ZrSrO3 (Imma), electrons as charge carriers by HSE06+SOC -> (S²σ/τ)_max at room temperature 8.4 ×10¹⁰ W/(m K² s), (S²σ/τ)_max at T = 600 K 31 ×10¹⁰ W/(m K² s), (S²σ/τ)_max at T = 900 K 62 ×10¹⁰ W/(m K² s)
LiRbBr2 (Cmcm), electrons as charge carriers by HSE06+SOC -> (S²σ/τ)_max at room temperature 2.5 ×10¹⁰ W/(m K² s), (S²σ/τ)_max at T = 600 K 7.0 ×10¹⁰ W/(m K² s), (S²σ/τ)_max at T = 900 K 13 ×10¹⁰ W/(m K² s)
ZnCd2Hg2Se5 (I-4m2), electrons as charge carriers by HSE06+SOC -> (S²σ/τ)_max at room temperature 1.0 ×10¹⁰ W/(m K² s), (S²σ/τ)_max at T = 600 K 2.8 ×10¹⁰ W/(m K² s), (S²σ/τ)_max at T = 900 K 5.1 ×10¹⁰ W/(m K² s)
Sc2CaS4 (Pnma), electrons as charge carriers by r²SCAN+SOC -> maximum PF/τ at 600 K with a Seebeck coefficient of at least 100 μV/K in magnitude 13 ×10¹⁰ W/(m K² s)
HfGe2O6 (C2/c), hole-type charge carriers by r²SCAN+SOC -> (S²σ/τ)_max at room temperature 9.7 ×10¹⁰ W/(m K² s), (S²σ/τ)_max at T = 600 K 15 ×10¹⁰ W/(m K² s), (S²σ/τ)_max at T = 900 K 17 ×10¹⁰ W/(m K² s)
InOBr (Pmmn), hole-type charge carriers by HSE06+SOC -> maximum PF/τ at room temperature with a Seebeck coefficient of at least 100 μV/K in magnitude 17 ×10¹⁰ W/(m K² s)
ZnSb2O6 (P42/mnm), electrons as charge carriers by r²SCAN+SOC -> (S²σ/τ)_max at room temperature 2.1 ×10¹⁰ W/(m K² s), (S²σ/τ)_max at T = 600 K 5.7 ×10¹⁰ W/(m K² s), (S²σ/τ)_max at T = 900 K 10 ×10¹⁰ W/(m K² s)
LiCl·H2O (Cmcm), electrons as charge carriers by r²SCAN+SOC -> (S²σ/τ)_max at room temperature 2.9 ×10¹⁰ W/(m K² s), (S²σ/τ)_max at T = 600 K 8.0 ×10¹⁰ W/(m K² s), (S²σ/τ)_max at T = 900 K 14 ×10¹⁰ W/(m K² s)
Tl3AsO4 (P63), electrons as charge carriers by HSE06+SOC -> (S²σ/τ)_max at room temperature 21 ×10¹⁰ W/(m K² s), (S²σ/τ)_max at T = 600 K 43 ×10¹⁰ W/(m K² s), (S²σ/τ)_max at T = 900 K 60 ×10¹⁰ W/(m K² s)
ZrZnSr2S5 (Cmc21), hole-type charge carriers by HSE06+SOC -> maximum PF/τ at room temperature with a Seebeck coefficient of at least 100 μV/K in magnitude 5.6 ×10¹⁰ W/(m K² s)
Ruddlesden-Popper Cd2Rb3Cl7, hole-type charge carriers by r²SCAN+SOC -> (S²σ/τ)_max at room temperature 26 ×10¹⁰ W/(m K² s), (S²σ/τ)_max at T = 600 K 33 ×10¹⁰ W/(m K² s), (S²σ/τ)_max at T = 900 K 37 ×10¹⁰ W/(m K² s)
AgCN4H4 (P-1), electrons as charge carriers by HSE06+SOC -> (S²σ/τ)_max at room temperature 11 ×10¹⁰ W/(m K² s), (S²σ/τ)_max at T = 600 K 23 ×10¹⁰ W/(m K² s), (S²σ/τ)_max at T = 900 K 26 ×10¹⁰ W/(m K² s)
BeAs2 (C2/c), hole-type charge carriers by r²SCAN+SOC (remark: The undoped crystal's own electrons and holes change the coefficient by 10 μV/K or more up to 10¹⁸ per cm³ at 600 K and up to 10¹⁹ at 900 K, and the second set's often at heavier doping and lower temperature too. Those values hang on the gap, and on giving electrons and holes the same relaxation time. r2SCAN usually makes a gap too narrow. HSE06 gives these bands a gap of 0.92 eV) -> (S²σ/τ)_max at room temperature 8.3 ×10¹⁰ W/(m K² s), (S²σ/τ)_max at T = 600 K 28 ×10¹⁰ W/(m K² s), (S²σ/τ)_max at T = 900 K 51 ×10¹⁰ W/(m K² s)
Mg3AsN (P4/mbm), hole-type charge carriers by HSE06+SOC -> (S²σ/τ)_max at room temperature 5.1 ×10¹⁰ W/(m K² s), (S²σ/τ)_max at T = 600 K 21 ×10¹⁰ W/(m K² s), (S²σ/τ)_max at T = 900 K 49 ×10¹⁰ W/(m K² s)
RbLiN2H4 (Pnma), electrons as charge carriers by HSE06+SOC -> (S²σ/τ)_max at room temperature 2.8 ×10¹⁰ W/(m K² s), (S²σ/τ)_max at T = 600 K 8.1 ×10¹⁰ W/(m K² s), (S²σ/τ)_max at T = 900 K 14 ×10¹⁰ W/(m K² s)
Sr3InB3O9 (R-3), electrons as charge carriers by r²SCAN+SOC -> (S²σ/τ)_max at room temperature 3.1 ×10¹⁰ W/(m K² s), (S²σ/τ)_max at T = 600 K 8.4 ×10¹⁰ W/(m K² s), (S²σ/τ)_max at T = 900 K 14 ×10¹⁰ W/(m K² s)